First-principles data

mBEEF run on SnO2 in P42/nmc finished: volume of the unit cell (Z = 2) = 68.51 Å³, volume per atom = 11.42 Å³
r2SCAN+rVV10 run on PtI₃Cl in P1̄ finished: volume of the unit cell = 659.2 Å³, number of formula units Z = 4